Simulation summary

| compound | space group | system | method | remark | maximum PF/τ at 300 K [×10¹⁰ W/(m K² s)] | maximum PF/τ at 600 K [×10¹⁰ W/(m K² s)] | maximum PF/τ at 900 K [×10¹⁰ W/(m K² s)] |
|---|---|---|---|---|---|---|---|
| aluminum orthophosphate | No. 82 | holes | r²SCAN+SOC | The holes are so heavy that they may hop rather than move in bands, which the calculation assumes | 16 | 24 | 24 |